Computed values

At the r2SCAN meta-GGA level, the Si (110)–Ir2Si interface, with In segregation shows an interfacial energy per unit area (γ_int) of -0.19 J m⁻².
According to r2SCAN meta-GGA, the SiGe (110)–Ga interface has an interfacial energy per unit area (γ_int) of 0.81 J m⁻².
According to r2SCAN meta-GGA, Lu5Si3 on 4H-SiC(0001) has an interfacial energy per unit area (γ_int) of 1.70 J m⁻².
According to r2SCAN meta-GGA, the c-BN (001)–CrB interface has an interfacial energy per unit area (γ_int) of 5.20 J m⁻².
At the r2SCAN meta-GGA level, the AlSb (001)–ScSi interface shows an interfacial energy per unit area (γ_int) of 0.206 J m⁻².
At the r2SCAN meta-GGA level, the diamond (110)–YIr interface shows an interfacial energy per unit area (γ_int) of 3.58 J m⁻².
At the r2SCAN meta-GGA level, PdCu3 on β-Ga2O3(001) shows an interfacial energy per unit area (γ_int) of 1.73 J m⁻².
At the r2SCAN meta-GGA level, the CdSe (0001)–ScCu2Ga interface shows an interfacial energy per unit area (γ_int) of -1.01 J m⁻².
At the r2SCAN meta-GGA level, the β-Ga2O3 (001)–ZrNi2Ga interface shows an interfacial energy per unit area (γ_int) of 0.20 J m⁻².
According to r2SCAN meta-GGA, TiP on 4H-SiC(0001) has an interfacial energy per unit area (γ_int) of 2.25 J m⁻².
According to r2SCAN meta-GGA, the Si (100)–ZrPd3 interface has an interfacial energy per unit area (γ_int) of 0.66 J m⁻².
According to r2SCAN meta-GGA, the 4H-SiC (000-1)–YRh interface has an interfacial energy per unit area (γ_int) of 1.19 J m⁻².
At the r2SCAN meta-GGA level, the InAs (110)–Rh2Si interface shows an interfacial energy per unit area (γ_int) of 0.983 J m⁻².
According to r2SCAN meta-GGA, the CdZnTe2 (001)–V3Pd interface has an interfacial energy per unit area (γ_int) of 0.90 J m⁻².
At the r2SCAN meta-GGA level, the Si (110)–PdSb interface shows an interfacial energy per unit area (γ_int) of 0.53 J m⁻².
At the r2SCAN meta-GGA level, the β-Ga2O3 (001)–Sr interface shows an interfacial energy per unit area (γ_int) of -4.86 J m⁻².
At the r2SCAN meta-GGA level, the BeTe (110)–Ti5Si3 interface shows an interfacial energy per unit area (γ_int) of 1.28 J m⁻².
According to r2SCAN meta-GGA, the 4H-SiC (000-1)–AuGa2 interface has an interfacial energy per unit area (γ_int) of 1.45 J m⁻².
At the r2SCAN meta-GGA level, the ZnO (000-1)–PdCoO2 interface shows an interfacial energy per unit area (γ_int) of -0.10 J m⁻².
According to r2SCAN meta-GGA, Be on BP(001) has an interfacial energy per unit area (γ_int) of 2.00 J m⁻².
At the r2SCAN meta-GGA level, the Si (100)–Sc3Si5 interface, with Ir segregation shows an interfacial energy per unit area (γ_int) of 0.50 J m⁻².
According to r2SCAN meta-GGA, the Si (100)–V3Sb interface has an interfacial energy per unit area (γ_int) of 1.23 J m⁻².
At the r2SCAN meta-GGA level, the c-BN (110)–ErGa3 interface shows an interfacial energy per unit area (γ_int) of 3.01 J m⁻².
At the r2SCAN meta-GGA level, the 3C-SiC (110)–Cr interface shows an interfacial energy per unit area (γ_int) of 2.88 J m⁻².
At the r2SCAN meta-GGA level, the InP (110)–CoAl interface shows an interfacial energy per unit area (γ_int) of 1.44 J m⁻².
At the r2SCAN meta-GGA level, the GaN (0001)–V3B2 interface shows an interfacial energy per unit area (γ_int) of 1.33 J m⁻².
At the r2SCAN meta-GGA level, the CdTe (001)–VB interface shows an interfacial energy per unit area (γ_int) of 2.40 J m⁻².
At the r2SCAN meta-GGA level, the InAs (110)–AuGa2 interface shows an interfacial energy per unit area (γ_int) of 0.593 J m⁻².
At the r2SCAN meta-GGA level, the InAlP2 (001)–TiC interface shows an interfacial energy per unit area (γ_int) of 0.74 J m⁻².
At the r2SCAN meta-GGA level, the GaP (110)–Pd2Si interface shows an interfacial energy per unit area (γ_int) of 1.20 J m⁻².
According to r2SCAN meta-GGA, ZrIr2 on 4H-SiC(000-1) has an interfacial energy per unit area (γ_int) of 1.31 J m⁻².
At the r2SCAN meta-GGA level, the 3C-SiC (100)–VB interface shows an interfacial energy per unit area (γ_int) of 2.58 J m⁻².